Ce1 H1 O1 (P4/nmm, no. 129) / DFT-r2SCAN / conventional cell volume: 352.6 Å³ / number of atoms in the cell: 24
As2 In4 Se3 (P1, no. 1) / DFT-r2SCAN / conventional cell volume (9 atoms): 263.1 Å³
TaW3 (Fm-3m) / DFT (LDA) / conventional cell volume (Z = 4): 251.9 Å³
FePt (R-3m) / SevenNet-l3i5 (machine-learned potential) / conventional cell volume (hexagonal axes): 85.92 Å³ / number of atoms in the cell: 6
La2 S2 Se1 (Immm, no. 71) / PET-OMat-S+D3(BJ) (machine-learned potential) / conventional cell volume (Z = 2): 324.0 Å³ / volume per atom: 32.40 Å³
Al1 Cu1 Te2 (P-4m2, no. 115) / PBEsol+D3 / conventional cell volume (4 atoms): 104.8 Å³
Mo1 Nb1 Pt1 Ru1 (Pmmm, no. 47) / DFT-PBEsol / conventional cell volume: 60.27 Å³ / number of formula units Z: 1
B1 In1 Sb2 (P-4m2, no. 115) / DFT (LDA) / conventional cell volume (4 atoms): 97.65 Å³ / volume per atom: 24.41 Å³
PuBi (Fm-3m) / PET-OMat-S (machine-learned potential) (remark: not the ground state) / conventional cell volume (8 atoms): 265.4 Å³
scheelite-type BaWO4 / DFT-r2SCAN / conventional cell volume: 403.9 Å³ / number of formula units Z: 4
Cl6 In1 Mg1 U1 (P-31c, no. 163) / r2SCAN+U / conventional cell volume (18 atoms): 564.1 Å³ / volume per atom: 31.34 Å³
ordered LaSe0.75S1.25 (P1, no. 1) / DFT-r2SCAN / conventional cell volume: 292.6 Å³ / number of atoms in the cell: 12
Na1 Sb1 Se1 Te1 (P212121, no. 19) / r2SCAN+rVV10 / conventional cell volume (16 atoms): 464.2 Å³ / volume per atom: 29.01 Å³
Hf4 N5 U1 (R-3m, no. 166) / DFT-r2SCAN / conventional cell volume (hexagonal axes): 365.4 Å³ / number of atoms in the cell: 30
Cu2 Ge1 Mg1 Te4 (Pmn21, no. 31) / r2SCAN+rVV10 / conventional cell volume: 448.3 Å³ / number of formula units Z: 2
Ga1 Zr2 (I4/mcm, no. 140) / DFT-r2SCAN / conventional cell volume: 244.2 Å³ / number of formula units Z: 4
O6 Sc3 Tm1 (I212121, no. 24) / DFT-r2SCAN / conventional cell volume (80 atoms): 993.6 Å³
As1 Bi1 Hf4 P2 (P-6m2, no. 187) / DFT-PBEsol / conventional cell volume (Z = 1): 155.8 Å³ / volume per atom: 19.48 Å³
C2 Nb1 W2 Zr1 (Pm, no. 6) / r2SCAN+rVV10 / conventional cell volume: 82.30 Å³ / number of formula units Z: 1
Hf1 O3 Sr1 (R-3c, no. 167) / DFT-PBEsol / conventional cell volume (hexagonal axes, 30 atoms): 406.0 Å³
Na1 S4 Si1 Tb1 (P21/m, no. 11) / DFT-r2SCAN / conventional cell volume: 316.1 Å³ / number of formula units Z: 2
As1 In1 S2 (R-3m, no. 166) / AM05 / conventional cell volume (hexagonal axes): 276.2 Å³ / number of atoms in the cell: 12 / volume per atom: 23.02 Å³
Ga1 In1 Sn1 (Fmmm, no. 69) / DFT-r2SCAN / conventional cell volume: 580.1 Å³ / number of formula units Z: 8
Ge1 O8 Si1 Zr2 (Cmm2, no. 35) / PBE+U / conventional cell volume (24 atoms): 261.7 Å³
antifluorite K2Te / r2SCAN+rVV10 / conventional cell volume (12 atoms): 535.3 Å³
Ba2 Mg1 Se3 (Immm, no. 71) / DFT-r2SCAN / conventional cell volume (Z = 2): 375.0 Å³
Ca1 N4 (P4/mbm, no. 127) / DFT-r2SCAN / conventional cell volume: 129.1 Å³ / number of atoms in the cell: 10
As1 Ru1 Sb1 (P21/c, no. 14) / DFT-r2SCAN / conventional cell volume: 229.3 Å³ / number of formula units Z: 4 / volume per atom: 19.11 Å³
Cu2 Sc1 Si2 (I4/mmm, no. 139) / DFT-r2SCAN / conventional cell volume: 144.9 Å³ / number of atoms in the cell: 10 / volume per atom: 14.49 Å³
Cr4 F2 O9 Pb2 (C2/m, no. 12) / PBE+U / conventional cell volume (34 atoms): 415.1 Å³
C1 V1 (Immm, no. 71) / DFT-PBEsol / conventional cell volume: 34.95 Å³ / number of atoms in the cell: 4
HfPd5 (Cmmm) / DFT-r2SCAN / conventional cell volume (Z = 2): 186.7 Å³